## KCuC2 (P42/mmc)
DFT-HSE06 results
E_f: 0.24 eV per atom

## IrZn2Si (P63/mmc)
DFT-r2SCAN results
density of states at the Fermi energy including spin-orbit interaction: 0.17 per eV per atom
cohesive energy including spin-orbit coupling: 3.93 eV per atom